Calculated properties

Compound; Space group; Case; Theory; Result
LiGa2; Fm-3m, No. 225; -; DFT (PBE); lowest ω_opt(Γ) (< 0 if imaginary) 105.4 cm-1
TiNbN2; P-6m2, No. 187; -; DFT (PBEsol); "lowest ω_opt(Γ) (< 0 if imaginary) 203.6 cm-1; e-ph resistivity at 300 K (I ∥ ab) 28.35 uOhm cm; phonon contribution to the c-axis resistivity at 300 K 58.16 uOhm cm; electron-phonon coupling strength λ 0.420; electron MFP at 300 K 4.144 nm"
NiGa2; P-3m1; on the lattice of NiAl2; DFT (PBE); lowest ω_opt(Γ) (< 0 if imaginary) 69.31 cm-1
sodium azide; R-3m, No. 166; -; PET-MAD-S 1.6 (machine-learned potential); lowest ω_opt(Γ) (< 0 if imaginary) 134.5 cm-1